We ran BEEF-vdW, with its ensemble's spread on rhombohedral TiF3 (R-3c) and found that its enthalpy of formation is -3.45 eV per atom. Measurements on it find a formation enthalpy of -1435 kJ/mol (298 K).

We ran DFT-r2SCAN on Hf$_{5}$In$_{3}$ (#193) and found that its elastic shear modulus is 52 GPa and its Young's modulus E is 134 GPa.

We ran SOGGA on YZrInGa (#216) and found that its near-Fermi-level density of states (DOS, window half-width ≈ 0.2 eV) is 1.145 states/eV per atom and its average Fermi velocity is 3.022 10⁵ m/s.

We ran r2SCAN+rVV10 with HSE06 band edges on nitrogen substituting for sulfur ($\mathrm{N_{S}}$) in ordered CdSe$_{0.75}$S$_{0.25}$ (#31) (remark: further charges may be stable) and found that its acceptor ionization energy (0/1-) is 0.45 eV and its acceptor level (0/1-) below E$_{c}$ is 1.28 eV.

We ran DFT-r2SCAN on TaRuBe (#189) and found that its absorption cross section per particle volume (C$_{abs}$/V) for a small sphere immersed in water, 400 to 700 nm is 7.4 μm²/μm³ and its absorption cross section per particle volume (C$_{abs}$/V) for a small sphere immersed in water, 700 to 1350 nm is 1.7 μm²/μm³.

We ran r2SCAN+U on BaFeSn$_{2}$F$_{8}$ (#2) and found that its effective mass of electrons (20° from the normal to the a–c plane) is 0.73 mₑ, its electron m* at 14° relative to [1$\bar{1}$1] is 0.85 mₑ and its electron m* at 18° relative to [10$\bar{1}$] is 4.4 mₑ.

When rhodium diarsenide (#14) is calculated with TASK, the calculated bandgap is 0.46 eV. Measurements on RhAs2 (P21/c) find an optical gap of 1.15 eV (powder, 298 K, diffuse reflectance).

When an yttrium vacancy defect ($\mathrm{Vac_{Y}}$) in half-Heusler YPdSb (#216) is calculated with r2SCAN with HSE06 band edges, the acceptor ionization energy (0/1-) is 0.01 eV, the acceptor level (0/1-) below E$_{c}$ is 0.42 eV, the double acceptor level (1-/2-) above E$_{v}$ is 0.06 eV, the double acceptor level (1-/2-) below E$_{c}$ is 0.38 eV, the triple acceptor level (2-/3-) above E$_{v}$ is 0.13 eV and the triple acceptor level (2-/3-) below E$_{c}$ is 0.30 eV.

When a 2D sheet of cobalt(II) bromide (#164) (2 ML) is calculated with mTASK, the magnetization M is 1.00 μ_B/atom.

We ran DFT-r2SCAN on the MAB phase manganese aluminum boride(001) surface (top layer half a plane of AlB$_{2}$, then 2 Mn) and found that its specific surface energy is 2.68 J/m2.

We ran r2SCAN and HSE06 on marcasite lithium superoxide (#58) and found that its high-frequency dielectric constant is 2.74, its ε$_{ion}$ is 3.94, its refractive index is 1.66, its birefringence is 0.134, its electronic zero-frequency reflectivity R(0) is 0.061 and its high-frequency polarizability α$_{∞}$ is 2.35 Å³ per formula unit.

We ran DFT-r2SCAN on Pd$_{2}$Cu$_{5}$Ga (#55) and found that its elastic shear modulus is 64 GPa and its Young's modulus E is 171 GPa.